First-principles data

| compound | symmetry | functional | result |
|---|---|---|---|
| In4Ga3AlN8 | P-4 | MACE-MPA-0 (machine-learned potential) | cell volume V 216.6 Å³; number of formula units Z 1 |
| α-NaFeO2-type potassium bismuth sulfide | - | MACE-MPA-0 (machine-learned potential) | cell volume V (hexagonal axes) 335.4 Å³; number of atoms in the cell 12 |
| KZnSb | P63/mmc | PET-MAD-S 1.6 (machine-learned potential) | cell volume V 185.0 Å³; number of formula units Z 2 |
| MgGa2S4 | R-3m | HSE06+D3 | cell volume V (hexagonal axes) 419.6 Å³; number of formula units Z 3 |
| Cd31FeO16Te16 | C2 | r2SCAN meta-GGA | cell volume V 3021 Å³; number of formula units Z 2; volume per atom 23.60 Å³ |
| Hf5ZrN6 | C2/m | r2SCAN meta-GGA | cell volume V 280.1 Å³; number of formula units Z 2; volume per atom 11.67 Å³ |
| KScGeBr6 | P-31c | r2SCAN+rVV10 | cell volume V 590.2 Å³; number of formula units Z 2; volume per atom 32.79 Å³ |
| Ta9O21(PO4) | I-4 | r2SCAN meta-GGA | cell volume V (Z = 2) 933.8 Å³ |
| Y2CoRh2Ge | C2/m | BEEF-vdW | cell volume V 209.4 Å³; number of formula units Z 2 |
| Na3AuO | Pm-3m | r2SCAN+rVV10 | cell volume V (Z = 1) 91.85 Å³ |
| TiW | Cmmm | PET-OMat-S (machine-learned potential) | cell volume V (Z = 2) 64.89 Å³ |
| C11H7Cl2NS | P21 | r2SCAN+rVV10 | cell volume V (Z = 2) 510.0 Å³ |